Crystal & Symmetry & Theory & Result \\
\hline
BiSnSbO6 & P-31c & r²SCAN & single-axis rms displacement u$_{rms}$ (Bi, 298 K) 0.078 Å; single-axis rms displacement u$_{rms}$ (Sn, 298 K) 0.065 Å; single-axis rms displacement u$_{rms}$ (Sb, 298 K) 0.061 Å; single-axis rms displacement u$_{rms}$ (O, 298 K) 0.084 Å \\
HoTiSi & P4/nmm, no. 129 & r²SCAN & single-axis rms displacement u$_{rms}$ (Ho, 298 K) 0.074 Å; single-axis rms displacement u$_{rms}$ (Ti, 298 K) 0.074 Å; single-axis rms displacement u$_{rms}$ (Si, 298 K) 0.077 Å \\
BaNiF$_5$ & P2$_1$2$_1$2$_1$, no. 19 & r2SCAN+U & single-axis rms displacement u$_{rms}$ (Ba, 298 K) 0.096 Å; single-axis rms displacement u$_{rms}$ (Ni, 298 K) 0.084 Å; single-axis rms displacement u$_{rms}$ (F, 298 K) 0.114 Å \\
LiUO$_2$(BO$_3$) & P2$_1$/c, no. 14 & r²SCAN & single-axis rms displacement u$_{rms}$ (Li, 298 K) 0.121 Å; single-axis rms displacement u$_{rms}$ (U, 298 K) 0.075 Å; single-axis rms displacement u$_{rms}$ (B, 298 K) 0.084 Å; single-axis rms displacement u$_{rms}$ (O, 298 K) 0.107 Å \\
Al$_3$O$_4$F & Cc, no. 9 & r²SCAN & single-axis rms displacement u$_{rms}$ (Al, 298 K) 0.057 Å; single-axis rms displacement u$_{rms}$ (O, 298 K) 0.061 Å; single-axis rms displacement u$_{rms}$ (F, 298 K) 0.072 Å \\
Sc3AsTe3 & P21/m & r2SCAN+rVV10 & single-axis rms displacement u$_{rms}$ (Sc, 298 K) 0.093 Å; single-axis rms displacement u$_{rms}$ (As, 298 K) 0.080 Å; single-axis rms displacement u$_{rms}$ (Te, 298 K) 0.093 Å \\
Lu$_2$O$_3$ & Ia-3, no. 206 & r²SCAN & single-axis rms displacement u$_{rms}$ (Lu, 298 K) 0.060 Å; single-axis rms displacement u$_{rms}$ (O, 298 K) 0.072 Å \\
CaIrTeO$_6$ & P-31c, no. 163 & r²SCAN & single-axis rms displacement u$_{rms}$ (Ca, 298 K) 0.082 Å; single-axis rms displacement u$_{rms}$ (Ir, 298 K) 0.061 Å; single-axis rms displacement u$_{rms}$ (Te, 298 K) 0.063 Å; single-axis rms displacement u$_{rms}$ (O, 298 K) 0.085 Å \\
Fe$_2$Co & Cmmm, no. 65 & r²SCAN & single-axis rms displacement u$_{rms}$ (Fe, 298 K) 0.060 Å; single-axis rms displacement u$_{rms}$ (Co, 298 K) 0.059 Å \\
AlCrF$_6$ & R-3, no. 148 & r2SCAN+U & single-axis rms displacement u$_{rms}$ (Al, 298 K) 0.067 Å; single-axis rms displacement u$_{rms}$ (Cr, 298 K) 0.064 Å; single-axis rms displacement u$_{rms}$ (F, 298 K) 0.091 Å \\
Mg$_3$Mn$_2$O$_8$ & Cmce, no. 64 & r2SCAN+U & single-axis rms displacement u$_{rms}$ (Mg, 298 K) 0.078 Å; single-axis rms displacement u$_{rms}$ (Mn, 298 K) 0.063 Å; single-axis rms displacement u$_{rms}$ (O, 298 K) 0.080 Å \\
CuScSe2 & C2/m & r²SCAN & single-axis rms displacement u$_{rms}$ (Cu, 298 K) 0.115 Å; single-axis rms displacement u$_{rms}$ (Sc, 298 K) 0.094 Å; single-axis rms displacement u$_{rms}$ (Se, 298 K) 0.089 Å \\
ScRuSbO$_6$ & P4$_2$nm, no. 102 & r²SCAN & single-axis rms displacement u$_{rms}$ (Sc, 298 K) 0.064 Å; single-axis rms displacement u$_{rms}$ (Ru, 298 K) 0.050 Å; single-axis rms displacement u$_{rms}$ (Sb, 298 K) 0.052 Å; single-axis rms displacement u$_{rms}$ (O, 298 K) 0.073 Å \\
Sc(H2PO4)3 & R3c & r²SCAN & single-axis rms displacement u$_{rms}$ (Sc, 298 K) 0.083 Å; single-axis rms displacement u$_{rms}$ (H, 298 K) 0.205 Å; single-axis rms displacement u$_{rms}$ (P, 298 K) 0.108 Å; single-axis rms displacement u$_{rms}$ (O, 298 K) 0.155 Å \\
hexagonal Ba3 Nd1 O9 Ru2 & #176 & r²SCAN & single-axis rms displacement u$_{rms}$ (Ba, 298 K) 0.101 Å; single-axis rms displacement u$_{rms}$ (Nd, 298 K) 0.066 Å; single-axis rms displacement u$_{rms}$ (Ru, 298 K) 0.063 Å; single-axis rms displacement u$_{rms}$ (O, 298 K) 0.107 Å \\
alpha-Sm2S3 & Pnma & r²SCAN & single-axis rms displacement u$_{rms}$ (Sm, 298 K) 0.080 Å; single-axis rms displacement u$_{rms}$ (S, 298 K) 0.084 Å \\